First-principles data

With r2SCAN+DMFT at 600 K with a fixed double counting, we obtain for Fe13Rh3 (P4/mmm, #123) a relative resistivity variation (assumed scattering rate 1/τ → 0.1/τ) of 9 %, a S²σ (paramagnetic, DMFT, T = 600 K) of 0.0 μW/(cm K²) and a paramagnetic DMFT electronic thermal conductivity at 600 K of 19.3 W m-1 K-1.